Task: estimate the DFT (r2SCAN) result for L12 ScPt₃.
Answer: real part of the dielectric function at 633 nm 22 and imaginary permittivity ε″ at 633 nm 26

Task: estimate the DFT (r2SCAN) result for Fe₆CoAl (P4/mmm, #123).
Answer: real part of the dielectric function at 633 nm -3.2 and imaginary permittivity ε″ at 633 nm 18

Q: What does DFT (r2SCAN) give for YNi₃B₂ (P6/mmm, #191)?
A: The real part of the dielectric function at 633 nm is -4.7 and the imaginary permittivity ε″ at 633 nm is 13.

Q: What does DFT (r2SCAN) give for PtCd (P4/mmm)?
A: The real part of the dielectric function at 633 nm is -5.9 and the imaginary permittivity ε″ at 633 nm is 15.

Task: estimate the r²SCAN+rVV10 result for Y₈PdTe₄Se₃ (R3̄m, #166).
Answer: real part of the dielectric function at 633 nm 0.31 and imaginary permittivity ε″ at 633 nm 6.3

Task: estimate the DFT (r2SCAN) result for LaRh₄Sn (F4̄3m, #216).
Answer: real part of the dielectric function at 633 nm -19 and imaginary permittivity ε″ at 633 nm 29

Q: What does DFT (r2SCAN) give for La₂Pt₄AlSn₃ (P4̄m2, #115)?
A: The real part of the dielectric function at 633 nm is 0.11 and the imaginary permittivity ε″ at 633 nm is 11.

Task: estimate the DFT (r2SCAN) result for Au₆InO₈Cl (Fm3̄m, #225).
Answer: real part of the dielectric function at 633 nm 3.8 and imaginary permittivity ε″ at 633 nm 1.9

Q: What does DFT (r2SCAN) give for NbIrGa (P6̄2m, #189)?
A: The real part of the dielectric function at 633 nm is 18 and the imaginary permittivity ε″ at 633 nm is 30.

Task: estimate the DFT (r2SCAN) result for LaPd₄Ga₂ (P4₂/mnm, #136).
Answer: real part of the dielectric function at 633 nm -6.3 and imaginary permittivity ε″ at 633 nm 23

Task: estimate the DFT (r2SCAN) result for Sc₂PtAuGa₄ (Amm2, #38).
Answer: real part of the dielectric function at 633 nm 3.9 and imaginary permittivity ε″ at 633 nm 25

Task: estimate the DFT (r2SCAN) result for La₂Pd₃AuSi₄ (P4̄m2, #115).
Answer: real part of the dielectric function at 633 nm -0.68 and imaginary permittivity ε″ at 633 nm 14

Task: estimate the DFT (r2SCAN) result for HfZr5Zn4 (P4/mmm).
Answer: real part of the dielectric function at 633 nm 5.2 and imaginary permittivity ε″ at 633 nm 25

Q: What does r²SCAN+rVV10 give for ordered W₀.₂₅Mo₀.₇₅Te₀.₅Se₀.₅S (P3m1, #156)?
A: The real part of the dielectric function at 633 nm is 17 and the imaginary permittivity ε″ at 633 nm is 8.5.

Task: estimate the DFT (r2SCAN) result for TiFe2Rh (F-43m).
Answer: real part of the dielectric function at 633 nm 1.6 and imaginary permittivity ε″ at 633 nm 29

Task: estimate the DFT (r2SCAN) result for Sc₄Cu₂AgAl (R3̄m, #166).
Answer: real part of the dielectric function at 633 nm -0.32 and imaginary permittivity ε″ at 633 nm 13